{"formula": "SrZn3Ga2", "sg": "C2/m", "xc": "DFT-r2SCAN", "spectral width of the indefinite-permittivity range [eV]": 0.00, "avg. Im ε_inter for λ from 800 to 2500 nm": 36}
{"formula": "Na2Lu4Si8PN17", "sg": "Cm", "xc": "DD-r2SCANH with spin-orbit coupling", "DD-r2SCANH minimum direct gap minus fundamental gap [eV]": 0.73}
{"formula": "Nb2VW3Mo6", "sg": "Immm", "xc": "DFT-r2SCAN", "ħω_p [eV]": 6.65, "rms electron group velocity at EF [×10⁵ m/s]": 8.04, "interconnect figure of merit ρλ [×10⁻¹⁶ Ω m²]": 9.49, "minimum plasma energy ħω_p [eV]": 6.46, "maximum Drude plasma frequency [eV]": 6.85, "electrical resistivity times electron mean free path (ρ·λ) for transport along the best axis [×10⁻¹⁶ Ω m²]": 8.82}
{"formula": "CmAt3", "sg": "R-3", "xc": "r2SCAN+rVV10", "separation of the two highest valence bands in the VBM spin channel [eV]": 0.00}
{"formula": "Ba6RhS2Br3", "sg": "C2/m", "xc": "DFT-HSE06", "calculated energy band gap [eV]": 0.00}
{"formula": "BaLaPd2Ga2", "sg": "P-3m1", "xc": "DFT-r2SCAN", "electric field gradient Vzz at Ga [×10²¹ V/m²]": 12.8, "(Vxx − Vyy)/Vzz at the Ga site": 0.00, "absolute value of the nuclear quadrupole coupling constant of gallium [MHz]": 52.9, "highest pure quadrupole resonance frequency of gallium [MHz]": 26.4}
{"formula": "zinc-blende ZnSe", "sg": "F-43m", "xc": "DFT-HSE06", "calculated smallest direct gap [eV]": 2.33, "experiment": "band gap 2.7 eV (p-type)"}
{"formula": "H3Se2", "sg": "P1", "case": "at 1 GPa", "xc": "DFT (LDA)", "cell volume per atom [Å3/atom]": 13.6}
{"formula": "low-temperature La2WO6", "case": "cobalt incorporated on the tungsten sublattice (Co_W), Wyckoff position 4a (0.05, 0.73, 0.82)", "xc": "r2SCAN with HSE06 band edges", "remark": "further charges may be stable", "transition level ε(2-/3-) measured from the VBM [eV]": 2.61, "transition level ε(2-/3-) measured down from the CBM [eV]": 2.14, "transition level ε(3-/4-) measured from the VBM [eV]": 3.45, "transition level ε(3-/4-) measured down from the CBM [eV]": 1.30}
{"formula": "Cu2Zn2Ge", "sg": "P-3m1", "xc": "HSE12s", "calculated energy band gap [eV]": 0.00}
{"formula": "L12 ZrPt3", "xc": "DFT-PBEsol", "DOS within ~0.2 eV of EF [states/eV per atom]": 0.163, "Fermi-surface average of vF [10⁵ m/s]": 3.781, "Hill-averaged shear modulus GH [GPa]": 119.2, "Hill-averaged Young's modulus [GPa]": 308.9, "c11 [GPa]": 378.7, "c12 [GPa]": 187.8}
{"formula": "CoSi2", "sg": "I4/mcm", "xc": "DFT-HSE06", "remark": "without LO-TO splitting", "maximum zone-center phonon frequency (no LO-TO splitting) [cm-1]": 444}